compound, space group, theory, unit cell volume (Z = 4) [Å³]
ScAgCuSn, F-43m, DFT-HSE06, 289.0